AgHg2SbI2 (space group I-42d) by HSE06 hybrid DFT => electronic band gap at the HSE06 level 1.19 eV
Mn2CrTaO6 (space group R3) by HSE06 hybrid DFT => electronic band gap at the HSE06 level 3.85 eV
Ca2CoFeO6 (space group P2_1/c) by HSE06 hybrid DFT => electronic band gap at the HSE06 level 0.58 eV
Fe3VO6 (space group Pna2_1) by HSE06 hybrid DFT => electronic band gap at the HSE06 level 1.80 eV